Calculated properties

| formula | space group | theory | result |
|---|---|---|---|
| Mg3Pd7As4 | C2/m | r²SCAN | Pd 4d contribution to N(E_F) in states per eV per Pd atom 0.27; As 4s contribution to N(E_F) in states per eV per As atom 0.052; As 4p contribution to N(E_F) in states per eV per As atom 0.53 |
| Ba3Au4Zn7 | C2/m | r²SCAN | Ba 5d contribution to N(E_F) in states per eV per Ba atom 0.67; Au 5d contribution to N(E_F) in states per eV per Au atom 0.049; Zn 3d contribution to N(E_F) in states per eV per Zn atom 0.005 |
| PtZrSc2 | Cmcm, orthorhombic | r²SCAN | Sc 3d contribution to N(E_F) in states per eV per Sc atom 0.98; Zr 4d contribution to N(E_F) in states per eV per Zr atom 1.41; Pt 5d contribution to N(E_F) in states per eV per Pt atom 0.25 |
| La4BCl4 | C2/m, monoclinic | r²SCAN+rVV10 | La 5d contribution to N(E_F) in states per eV per La atom 0.74; La 4f contribution to N(E_F) in states per eV per La atom 0.089; B 2p contribution to N(E_F) in states per eV per B atom 0.16; Cl 3p contribution to N(E_F) in states per eV per Cl atom 0.038 |
| WVB2 | Pmc21, orthorhombic | r²SCAN | V 3d contribution to N(E_F) in states per eV per V atom 1.02; W 5d contribution to N(E_F) in states per eV per W atom 0.53; B 2p contribution to N(E_F) in states per eV per B atom 0.080 |
| V3C2As | P63/mmc, hexagonal | r²SCAN | V 3d contribution to N(E_F) in states per eV per V atom 1.17; C 2p contribution to N(E_F) in states per eV per C atom 0.085; As 4s contribution to N(E_F) in states per eV per As atom 0.026; As 4p contribution to N(E_F) in states per eV per As atom 0.14 |
| Al3Zr5Mg | P63/mcm, hexagonal | r²SCAN | Zr 4d contribution to N(E_F) in states per eV per Zr atom 1.12; Al 3p contribution to N(E_F) in states per eV per Al atom 0.23 |
| HfNbSb | Pnma | r²SCAN | Hf 5d contribution to N(E_F) in states per eV per Hf atom 0.58; Nb 4d contribution to N(E_F) in states per eV per Nb atom 0.60; Sb 5s contribution to N(E_F) in states per eV per Sb atom 0.012; Sb 5p contribution to N(E_F) in states per eV per Sb atom 0.080 |
| AgAu2GeTe4 | I-42m | r²SCAN+rVV10 | Ag 4d contribution to N(E_F) in states per eV per Ag atom 0.16; Au 5d contribution to N(E_F) in states per eV per Au atom 0.35; Ge 4s contribution to N(E_F) in states per eV per Ge atom 0.015; Ge 4p contribution to N(E_F) in states per eV per Ge atom 0.065; Te 5s contribution to N(E_F) in states per eV per Te atom 0.007; Te 5p contribution to N(E_F) in states per eV per Te atom 0.71 |
| AuAgPdFe | P4mm, tetragonal | r²SCAN | Fe 3d contribution to N(E_F) in states per eV per Fe atom 1.06; Pd 4d contribution to N(E_F) in states per eV per Pd atom 0.27; Ag 4d contribution to N(E_F) in states per eV per Ag atom 0.051; Au 5d contribution to N(E_F) in states per eV per Au atom 0.10 |
| AgNi3La2Ge4 | P-4m2, tetragonal | r²SCAN | La 5d contribution to N(E_F) in states per eV per La atom 0.57; La 4f contribution to N(E_F) in states per eV per La atom 0.087; Ni 3d contribution to N(E_F) in states per eV per Ni atom 0.62; Ag 4d contribution to N(E_F) in states per eV per Ag atom 0.094; Ge 4s contribution to N(E_F) in states per eV per Ge atom 0.044; Ge 4p contribution to N(E_F) in states per eV per Ge atom 0.35 |
| PtRh2RuLa8 | P2/m, monoclinic | r²SCAN | La 5d contribution to N(E_F) in states per eV per La atom 0.94; La 4f contribution to N(E_F) in states per eV per La atom 0.091; Ru 4d contribution to N(E_F) in states per eV per Ru atom 0.16; Rh 4d contribution to N(E_F) in states per eV per Rh atom 0.14; Pt 5d contribution to N(E_F) in states per eV per Pt atom 0.076 |
| Sn4Fe4Zr3 | Pnma, orthorhombic | r²SCAN | Zr 4d contribution to N(E_F) in states per eV per Zr atom 0.59; Fe 3d contribution to N(E_F) in states per eV per Fe atom 0.61; Sn 5s contribution to N(E_F) in states per eV per Sn atom 0.013; Sn 5p contribution to N(E_F) in states per eV per Sn atom 0.14 |
| Ti2IrCu | Fm-3m | r²SCAN | Ti 3d contribution to N(E_F) in states per eV per Ti atom 1.18; Ir 5d contribution to N(E_F) in states per eV per Ir atom 0.50; Cu 3d contribution to N(E_F) in states per eV per Cu atom 0.22 |
| Ga2Au3Cs | Pnma, orthorhombic | r²SCAN | Au 5d contribution to N(E_F) in states per eV per Au atom 0.077; Ga 4s contribution to N(E_F) in states per eV per Ga atom 0.066; Ga 4p contribution to N(E_F) in states per eV per Ga atom 0.59 |
| Cr5Rh6As | Immm | r²SCAN | Cr 3d contribution to N(E_F) in states per eV per Cr atom 0.66; Rh 4d contribution to N(E_F) in states per eV per Rh atom 0.47; As 4s contribution to N(E_F) in states per eV per As atom 0.028; As 4p contribution to N(E_F) in states per eV per As atom 0.17 |
| Sn3PtIr2Y3 | P-62m, hexagonal | r²SCAN | Y 4d contribution to N(E_F) in states per eV per Y atom 0.42; Ir 5d contribution to N(E_F) in states per eV per Ir atom 0.46; Pt 5d contribution to N(E_F) in states per eV per Pt atom 0.10; Sn 5s contribution to N(E_F) in states per eV per Sn atom 0.015; Sn 5p contribution to N(E_F) in states per eV per Sn atom 0.41 |
| Al2Ga2Sr | I4/mmm, tetragonal | r²SCAN | Sr 4d contribution to N(E_F) in states per eV per Sr atom 0.16; Ga 4s contribution to N(E_F) in states per eV per Ga atom 0.060; Ga 4p contribution to N(E_F) in states per eV per Ga atom 0.19; Al 3p contribution to N(E_F) in states per eV per Al atom 0.19 |
| Co2NbIn | P4/mmm | r²SCAN | Co 3d contribution to N(E_F) in states per eV per Co atom 0.32; Nb 4d contribution to N(E_F) in states per eV per Nb atom 0.98; In 5s contribution to N(E_F) in states per eV per In atom 0.027; In 5p contribution to N(E_F) in states per eV per In atom 0.11 |
| CuHfSc2 | P4/mmm, tetragonal | r²SCAN | Sc 3d contribution to N(E_F) in states per eV per Sc atom 0.88; Hf 5d contribution to N(E_F) in states per eV per Hf atom 1.25; Cu 3d contribution to N(E_F) in states per eV per Cu atom 0.066 |
| LaZnGa2 | Pnma | r²SCAN | La 5d contribution to N(E_F) in states per eV per La atom 0.65; La 4f contribution to N(E_F) in states per eV per La atom 0.082; Zn 3d contribution to N(E_F) in states per eV per Zn atom 0.012; Ga 4s contribution to N(E_F) in states per eV per Ga atom 0.024; Ga 4p contribution to N(E_F) in states per eV per Ga atom 0.28 |
| La2AuZn7 | P-4m2 | r²SCAN | La 5d contribution to N(E_F) in states per eV per La atom 1.95; La 4f contribution to N(E_F) in states per eV per La atom 0.12; Au 5d contribution to N(E_F) in states per eV per Au atom 0.097; Zn 3d contribution to N(E_F) in states per eV per Zn atom 0.013 |
| NiScY | P21/m, monoclinic | r²SCAN | Y 4d contribution to N(E_F) in states per eV per Y atom 1.02; Sc 3d contribution to N(E_F) in states per eV per Sc atom 1.06; Ni 3d contribution to N(E_F) in states per eV per Ni atom 0.34 |
| AlAu6Ag3 | P21/m, monoclinic | r²SCAN | Ag 4d contribution to N(E_F) in states per eV per Ag atom 0.043; Au 5d contribution to N(E_F) in states per eV per Au atom 0.087; Al 3p contribution to N(E_F) in states per eV per Al atom 0.39 |
| GaCa2Sr | Cmcm, orthorhombic | r²SCAN | Sr 4d contribution to N(E_F) in states per eV per Sr atom 0.32; Ca 3d contribution to N(E_F) in states per eV per Ca atom 0.26; Ga 4s contribution to N(E_F) in states per eV per Ga atom 0.011; Ga 4p contribution to N(E_F) in states per eV per Ga atom 0.31 |
| Hf4AuC2Bi | P-6m2, hexagonal | r²SCAN | Hf 5d contribution to N(E_F) in states per eV per Hf atom 0.75; Au 5d contribution to N(E_F) in states per eV per Au atom 0.12; C 2p contribution to N(E_F) in states per eV per C atom 0.14; Bi 6s contribution to N(E_F) in states per eV per Bi atom 0.015; Bi 6p contribution to N(E_F) in states per eV per Bi atom 0.26 |
| Ca5P9 | Fdd2, orthorhombic | r²SCAN | Ca 3d contribution to N(E_F) in states per eV per Ca atom 0.19; P 3p contribution to N(E_F) in states per eV per P atom 0.34 |
| Tl2TeSe3 | C2/c | r²SCAN+rVV10 | Tl 6s contribution to N(E_F) in states per eV per Tl atom 0.015; Tl 6p contribution to N(E_F) in states per eV per Tl atom 0.006; Te 5s contribution to N(E_F) in states per eV per Te atom 0.005; Te 5p contribution to N(E_F) in states per eV per Te atom 0.026; Se 4p contribution to N(E_F) in states per eV per Se atom 0.030 |
| Hf3Po2 | I4/mmm, tetragonal | r²SCAN+rVV10 | Hf 5d contribution to N(E_F) in states per eV per Hf atom 0.85; Po 6p contribution to N(E_F) in states per eV per Po atom 0.11 |
| GaRu4Hf3 | R-3m, rhombohedral | r²SCAN | Hf 5d contribution to N(E_F) in states per eV per Hf atom 0.34; Ru 4d contribution to N(E_F) in states per eV per Ru atom 0.35; Ga 4s contribution to N(E_F) in states per eV per Ga atom 0.082; Ga 4p contribution to N(E_F) in states per eV per Ga atom 0.31 |
| Ga3ZnPt4Ba2 | P-4m2, tetragonal | r²SCAN | Ba 5d contribution to N(E_F) in states per eV per Ba atom 0.41; Pt 5d contribution to N(E_F) in states per eV per Pt atom 0.29; Zn 3d contribution to N(E_F) in states per eV per Zn atom 0.008; Ga 4s contribution to N(E_F) in states per eV per Ga atom 0.10; Ga 4p contribution to N(E_F) in states per eV per Ga atom 0.47 |
| Au17Sc2 | R-3m, rhombohedral | r²SCAN | Sc 3d contribution to N(E_F) in states per eV per Sc atom 1.25; Au 5d contribution to N(E_F) in states per eV per Au atom 0.094 |